According to r2SCAN with spin–orbit coupling, n-type conduction in triclinic PdSb₂F₁₂ (#2) (remark: The undoped crystal's own electrons and holes change the coefficient by 10 μV/K or more up to 10¹⁸ per cm³ at 600 K and up to 10¹⁹ at 900 K, and the second set's often at heavier doping and lower temperature too. Those values hang on the gap, and on giving electrons and holes the same relaxation time. r2SCAN usually makes a gap too narrow. HSE06 gives these bands a gap of 2.87 eV; The electrons are so heavy that they may hop rather than move in bands, which the calculation assumes) has a Seebeck coefficient at 600 K (doping 1e+18 per cm³) of -676 μV/K, a Seebeck coefficient at 600 K (doping 1e+19 per cm³) of -586 μV/K, a Seebeck coefficient at 600 K (doping 1e+20 per cm³) of -389 μV/K and a Seebeck coefficient at 600 K (doping 1e+21 per cm³) of -184 μV/K.
According to r2SCAN with spin–orbit coupling, p-type carriers in monoclinic LaY₂N₃ (#12) (remark: The undoped crystal's own electrons and holes change the coefficient by 10 μV/K or more up to 10¹⁸ per cm³ at 600 K and up to 10¹⁹ at 900 K, and the second set's often at heavier doping and lower temperature too. Those values, of which some even have their sign reversed, hang on the gap, and on giving electrons and holes the same relaxation time. r2SCAN usually makes a gap too narrow. HSE06 gives these bands a gap of 1.04 eV) has a Seebeck coefficient at 600 K (doping 1e+18 per cm³) of 461 μV/K, a Seebeck coefficient at 600 K (doping 1e+19 per cm³) of 526 μV/K, a Seebeck coefficient at 600 K (doping 1e+20 per cm³) of 335 μV/K and a Seebeck coefficient at 600 K (doping 1e+21 per cm³) of 162 μV/K.
According to r2SCAN with spin–orbit coupling, n-type conduction in monoclinic SrGaF₅ (#15) has a Seebeck coefficient at 600 K (doping 1e+18 per cm³) of -513 μV/K, a Seebeck coefficient at 600 K (doping 1e+19 per cm³) of -317 μV/K and a Seebeck coefficient at 600 K (doping 1e+20 per cm³) of -138 μV/K.
At the HSE06 with spin–orbit coupling level, n-type conduction in orthorhombic In₅As₃Se₃ (#25) shows a Seebeck coefficient at 600 K (doping 1e+18 per cm³) of -283 μV/K and a Seebeck coefficient at 600 K (doping 1e+19 per cm³) of -118 μV/K.
According to r2SCAN with spin–orbit coupling, p-type carriers in cubic Rb₂KRhF₆ (#225) (remark: The holes are so heavy that they may hop rather than move in bands, which the calculation assumes) has a Seebeck coefficient at 600 K (doping 1e+18 per cm³) of 834 μV/K, a Seebeck coefficient at 600 K (doping 1e+19 per cm³) of 636 μV/K, a Seebeck coefficient at 600 K (doping 1e+20 per cm³) of 437 μV/K and a Seebeck coefficient at 600 K (doping 1e+21 per cm³) of 235 μV/K.
At the HSE06 with spin–orbit coupling level, p-type carriers in triclinic PtS₄F (#2) shows a Seebeck coefficient at 600 K (doping 1e+18 per cm³) of 677 μV/K, a Seebeck coefficient at 600 K (doping 1e+19 per cm³) of 480 μV/K, a Seebeck coefficient at 600 K (doping 1e+20 per cm³) of 289 μV/K and a Seebeck coefficient at 600 K (doping 1e+21 per cm³) of 127 μV/K.
At the HSE06 with spin–orbit coupling level, p-type carriers in hexagonal W₃MoSe₄S₄ (#187) shows a Seebeck coefficient at 600 K (doping 1e+18 per cm³) of 479 μV/K, a Seebeck coefficient at 600 K (doping 1e+19 per cm³) of 283 μV/K, a Seebeck coefficient at 600 K (doping 1e+20 per cm³) of 117 μV/K and a Seebeck coefficient at 600 K (doping 1e+21 per cm³) of 61 μV/K.
According to HSE06 with spin–orbit coupling, p-type carriers in tetragonal PtS (#131) has a Seebeck coefficient at 600 K (doping 1e+18 per cm³) of 622 μV/K, a Seebeck coefficient at 600 K (doping 1e+19 per cm³) of 427 μV/K, a Seebeck coefficient at 600 K (doping 1e+20 per cm³) of 252 μV/K and a Seebeck coefficient at 600 K (doping 1e+21 per cm³) of 128 μV/K.
According to r2SCAN with spin–orbit coupling, holes in Ba3Zn6Si4TeO20 (C2/m) has a Seebeck coefficient at 600 K (doping 1e+18 per cm³) of 723 μV/K, a Seebeck coefficient at 600 K (doping 1e+19 per cm³) of 524 μV/K, a Seebeck coefficient at 600 K (doping 1e+20 per cm³) of 326 μV/K and a Seebeck coefficient at 600 K (doping 1e+21 per cm³) of 125 μV/K.
At the r2SCAN with spin–orbit coupling level, p-type carriers in orthorhombic SrSi₂O₅ (#64) shows a Seebeck coefficient at 600 K (doping 1e+18 per cm³) of 726 μV/K, a Seebeck coefficient at 600 K (doping 1e+19 per cm³) of 527 μV/K, a Seebeck coefficient at 600 K (doping 1e+20 per cm³) of 330 μV/K and a Seebeck coefficient at 600 K (doping 1e+21 per cm³) of 138 μV/K.
According to r2SCAN with spin–orbit coupling, n-type conduction in hexagonal Ba₃Sr₃As₄P₂ (#189) (remark: The undoped crystal's own electrons and holes change the coefficient by 10 μV/K or more up to 10¹⁸ per cm³ at 600 K and up to 10¹⁹ at 900 K, and the second set's often at heavier doping and lower temperature too. Those values hang on the gap, and on giving electrons and holes the same relaxation time. r2SCAN usually makes a gap too narrow. HSE06 gives these bands a gap of 0.87 eV) has a Seebeck coefficient at 600 K (doping 1e+18 per cm³) of -498 μV/K, a Seebeck coefficient at 600 K (doping 1e+19 per cm³) of -327 μV/K, a Seebeck coefficient at 600 K (doping 1e+20 per cm³) of -157 μV/K and a Seebeck coefficient at 600 K (doping 1e+21 per cm³) of -71 μV/K.
At the HSE06 with spin–orbit coupling level, p-type carriers in Nowotny–Juza LiMgAs shows a Seebeck coefficient at 600 K (doping 1e+18 per cm³) of 628 μV/K, a Seebeck coefficient at 600 K (doping 1e+19 per cm³) of 431 μV/K, a Seebeck coefficient at 600 K (doping 1e+20 per cm³) of 244 μV/K and a Seebeck coefficient at 600 K (doping 1e+21 per cm³) of 103 μV/K.